Calculated properties

antifluorite K2Se (Fm-3m) | DFT-HSE06 | calculated direct gap Eg^dir 3.10 eV
MoSnO4 (molybdenum tin oxide) (P2_13) | DFT-HSE06 | volume per atom 18 Å3/atom
ZrMnRh2 (Fm-3m) | DFT-r2SCAN | ε1 at 633 nm -1.5 | imaginary relative permittivity (2nk) at 633 nm 19
NaTl2IrF6 (Fm-3m) | DFT-r2SCAN | NN Ir–F separation 2.02 Å | NN Na–F separation 2.24 Å | NN Tl–F separation 3.01 Å
Li3InP2O8 (C2/m) | DFT-r2SCAN | NN P–O separation 1.50 Å | NN Li–O separation 1.92 Å | NN In–O separation 2.14 Å
AgZnInS3 (silver zinc indium sulfide) (Cm) | DFT-r2SCAN | lowest q = 0 optical phonon frequency ν_opt (minus sign if imaginary) 39.03 cm-1
Li2SrNpF8 (lithium strontium neptunium fluoride) (C2) | r2SCAN+U | net magnetization 0.2 Bohr magnetons per atom
intermetallic Ti3RhIr2 (Cmmm) | DFT-r2SCAN | calculated Eg^SOC 0.00 eV
Ru2ZnP (ruthenium zinc phosphide) (Cmcm) | DFT-r2SCAN | incompressibility 207 GPa
Cs3TiF7 (P4/mbm) | DFT-r2SCAN | titanium electric field gradient (Vzz) 0.60 ×10²¹ V/m² | Ti-site field-gradient asymmetry parameter 0.23 | Ti NQCC (absolute value) 3.59 MHz | highest nuclear quadrupole resonance frequency of titanium 0.765 MHz
Fe2Co4Zn2C (I4/mmm) | r2SCAN with spin–orbit coupling | orbital moment per Co atom (M ∥ c) 0.030 μB | orbital moment per C atom (M ∥ c) -0.003 μB | orbital moment of Co for a-axis magnetisation 0.053 μB | orbital moment of C for a-axis magnetisation -0.001 μB
Sr2SeI2 (P-3m1) | rVV10 | lowest q = 0 optical phonon frequency ν_opt (minus sign if imaginary) 45.91 cm-1